Cr2GaO7Sr2Y in Ima2 by r2SCAN+U -> ΔE to next VB (same spin) 0.14 eV
Ra2LaAmO6 in I4/m by r²SCAN -> ΔE to next VB (same spin) 0.01 eV
Tl2MnGeTe4 in I-42m by r2SCAN+rVV10 -> ΔE to next VB (same spin) 0.13 eV
Ba3Cr2O9Pu in P-3m1 by r2SCAN+U -> ΔE to next VB (same spin) 0.00 eV
Cl3CrRb in P-1 by r2SCAN+U+rVV10 -> ΔE to next VB (same spin) 0.01 eV
FeO6V2 in C2/c by r2SCAN+U -> ΔE to next VB (same spin) 0.00 eV
LiO6OsW in P42nm by r²SCAN -> ΔE to next VB (same spin) 0.00 eV
RuI3Br in P21/m by r2SCAN+rVV10 -> ΔE to next VB (same spin) 0.00 eV
Ca2La3O13Si3 in P63/m by r²SCAN -> ΔE to next VB (same spin) 0.00 eV, separation of the valence-band edges of the two spin channels 0.03 eV
CaCu2F6 in C2/m by r²SCAN -> ΔE to next VB (same spin) 0.00 eV
FeHgNpO6 in P42nm by r2SCAN+U -> ΔE to next VB (same spin) 0.23 eV
Ba2Li2Se5U in C2/m by r2SCAN+rVV10 -> ΔE to next VB (same spin) 0.36 eV
Br4Cl4Ga2Mn in C2/m by r2SCAN+U+rVV10 -> ΔE to next VB (same spin) 0.32 eV
Co2O12S3 in P-1 by r2SCAN+U -> ΔE to next VB (same spin) 0.01 eV
KCoNp2S4 in Cmcm by r²SCAN -> ΔE to next VB (same spin) 0.01 eV
Ba2CoF6 in I4/mmm by r2SCAN+U -> ΔE to next VB (same spin) 0.08 eV
AgSiTeO6 in C2/c by r²SCAN -> ΔE to next VB (same spin) 0.10 eV
CrO4Pr in I41/amd by r2SCAN+U -> ΔE to next VB (same spin) 2.24 eV
CrMo2S4Se2 in R3m by r2SCAN+rVV10 -> ΔE to next VB (same spin) 0.18 eV
Cd2FeGeO4 in P1 by r2SCAN+U -> ΔE to next VB (same spin) 0.22 eV
O8PtRbS2 in P-1 by r²SCAN -> ΔE to next VB (same spin) 0.12 eV
Np2O7Rb2 in Imma by r²SCAN -> ΔE to next VB (same spin) 0.00 eV, separation of the valence-band edges of the two spin channels 0.14 eV
KInPaCl6 in P-31c by r2SCAN+rVV10 -> ΔE to next VB (same spin) 0.00 eV, separation of the valence-band edges of the two spin channels 1.52 eV
RbEuZrF7 in Cmcm by r²SCAN -> ΔE to next VB (same spin) 0.00 eV